Simulation summary

Calculations on NaMg<sub>5</sub> (#189) with r²SCAN yield a volume of the conventional unit cell of 143.2 Å³ and a number of atoms in the cell of 6.
With GGA-PBEsol, we obtain for GaAl<sub>3</sub>Se<sub>4</sub> (#121) a volume of the unit cell of 351.0 Å³ and a number of atoms in the cell of 16.